First-principles data

## LaScNi2 (Amm2)
r2SCAN results
elastic stiffness constant C44: 25.6 GPa
elastic stiffness constant C55: 37.2 GPa
elastic stiffness constant C66: 25.9 GPa

## Hf3Pd12Al (P4/mmm)
r2SCAN results
elastic stiffness constant C11: 279 GPa
elastic stiffness constant C12: 147 GPa
elastic stiffness constant C13: 149 GPa
elastic stiffness constant C33: 273 GPa
elastic stiffness constant C44: 110 GPa
elastic stiffness constant C66: 108 GPa

## CNdRh₃ (Pm3̄m, #221)
r2SCAN results
elastic stiffness constant C11: 293 GPa
elastic stiffness constant C12: 157 GPa
elastic stiffness constant C44: 72.3 GPa

## Sr2CuWO6 (I4/m)
r2SCAN results
elastic stiffness constant C11: 269 GPa
elastic stiffness constant C12: 88.4 GPa
elastic stiffness constant C13: 102 GPa
elastic stiffness constant C33: 173 GPa
elastic stiffness constant C44: 47.4 GPa
elastic stiffness constant C66: 75.0 GPa

## Al₂Cu₂S₃Te (C2, #5)
r2SCAN results
elastic stiffness constant C11: 127 GPa
elastic stiffness constant C12: 64.0 GPa
elastic stiffness constant C13: 46.7 GPa
elastic stiffness constant C22: 107 GPa
elastic stiffness constant C23: 60.2 GPa
elastic stiffness constant C33: 118 GPa

## Ca₂InPt (P4/mmm, #123)
r2SCAN results
elastic stiffness constant C11: 80.5 GPa
elastic stiffness constant C12: 34.2 GPa
elastic stiffness constant C13: 46.3 GPa
elastic stiffness constant C33: 47.1 GPa
elastic stiffness constant C44: 35.6 GPa
elastic stiffness constant C66: 35.0 GPa

## Cu2Mn3O8 (C2/m)
r2SCAN+U results
elastic stiffness constant C46: 1.4 GPa

## Al₃IrZr₂ (R3̄m, #166)
r2SCAN results
elastic stiffness constant C11: 274 GPa
elastic stiffness constant C12: 84.4 GPa
elastic stiffness constant C13: 95.2 GPa
elastic stiffness constant C33: 305 GPa
elastic stiffness constant C44: 105 GPa
elastic stiffness constant C14: 3.1 GPa

## Ba₆O₁₈PtRu₃Y₂ (P3m1, #156)
r2SCAN and HSE06 results
elastic stiffness constant C11: 207 GPa
elastic stiffness constant C12: 77.9 GPa
elastic stiffness constant C13: 86.5 GPa
elastic stiffness constant C33: 215 GPa
elastic stiffness constant C44: 12.4 GPa
elastic stiffness constant C14: -1.9 GPa

## AgIr₄S₈ (C2/m, #12)
r2SCAN results
elastic stiffness constant C44: 46.6 GPa
elastic stiffness constant C55: 58.2 GPa
elastic stiffness constant C66: 53.4 GPa
elastic stiffness constant C15: -0.5 GPa
elastic stiffness constant C25: -5.2 GPa
elastic stiffness constant C35: 0.0 GPa

## Fe₆Sn₆Y (Immm, #71)
r2SCAN results
elastic stiffness constant C44: 51.9 GPa
elastic stiffness constant C55: 66.6 GPa
elastic stiffness constant C66: 51.4 GPa

## HfMg₂O₆Sn (R3, #146)
r2SCAN results
elastic stiffness constant C15: -3.5 GPa